When Ca2Al3 [Fdd2] is calculated with r2SCAN, the ρ(300 K) is 58.9 μΩ cm.